First-principles data

In the lab, BaSe (Fm-3m) shows a density of 5.02 g/cm³ (B1) and a cohesive energy of 800 kJ/mol (heats of formation). Within DFT-r2SCAN, rock-salt BaSe (Fm-3m) is found to have a ρ_calc of 4.89 g/cm3, a decomposition energy ΔEd (compound minus competing phases) of -338 meV/atom and a crystal binding energy relative to isolated atoms of 4.67 eV per atom.